DFT results

Bi3CmRu4O14 in R-3m, #166 was studied in r2SCAN, where its average Bader volume of Bi equals 16.6 Å3, its mean Bader volume per curium atom equals 16.5 Å3, its average Bader volume of Ru equals 11.1 Å3 and its average Bader volume of O equals 11.8 Å3.
C10H15As5Cu2FeI2 in P-1, #2 was studied in r2SCAN+rVV10, where its average Bader volume of Fe equals 9.8 Å3, its average Bader volume of Cu equals 14.9 Å3, its average Bader volume of C equals 9.4 Å3, its average Bader volume of As equals 28.7 Å3, its average Bader volume of H equals 6.9 Å3 and its average Bader volume of I equals 43.2 Å3.
Zr2NbC3 in Pnma, #62 was studied in r2SCAN, where its average Bader volume of Zr equals 11.1 Å3, its average Bader volume of Nb equals 11.6 Å3 and its average Bader volume of C equals 13.5 Å3.
YSc5As6 in C2/m was studied in r2SCAN, where its average Bader volume of Y equals 14.8 Å3, its average Bader volume of Sc equals 11.2 Å3 and its average Bader volume of As equals 30.7 Å3.
Within r2SCAN+U, CaCu3Ga2Ru2O12 in C2/m is found to have an average Bader volume of Ca of 10.9 Å3, an average Bader volume of Cu of 9.4 Å3, an average Bader volume of Ga of 6.9 Å3, an average Bader volume of Ru of 9.6 Å3 and an average Bader volume of O of 10.7 Å3.
Within r2SCAN+U, KCuCl2F in I4/mcm, #140 is found to have an average Bader volume of K of 20.1 Å3, an average Bader volume of Cu of 10.5 Å3, an average Bader volume of Cl of 28.1 Å3 and an average Bader volume of F of 14.5 Å3.
Within r2SCAN, Ca3Cu2Ga3 in Cmcm, #63 is found to have an average Bader volume of Ca of 14.8 Å3, an average Bader volume of Cu of 21.2 Å3 and an average Bader volume of Ga of 27.0 Å3.
Within r2SCAN, MgCuGa in Imma, #74 is found to have an average Bader volume of Mg of 6.3 Å3, an average Bader volume of Cu of 18.5 Å3 and an average Bader volume of Ga of 21.4 Å3.
PrBe13 in Fm-3c, #226 was studied in r2SCAN, where its average Bader volume of Pr equals 18.9 Å3 and its average Bader volume of Be equals 9.2 Å3.
C8H4F3N in P21/c, #14 was studied in r2SCAN+rVV10, where its average Bader volume of C equals 9.6 Å3, its average Bader volume of H equals 5.9 Å3, its average Bader volume of N equals 22.8 Å3 and its average Bader volume of F equals 15.2 Å3.
Within r2SCAN, Ti2RuCu in P4/mmm, #123 is found to have an average Bader volume of Ti of 10.0 Å3, an average Bader volume of Ru of 21.3 Å3 and an average Bader volume of Cu of 16.1 Å3.
KCa3RhO6 in R-3c, #167 was studied in r2SCAN, where its average Bader volume of K equals 16.1 Å3, its average Bader volume of Ca equals 11.9 Å3, its average Bader volume of Rh equals 10.0 Å3 and its average Bader volume of O equals 13.7 Å3.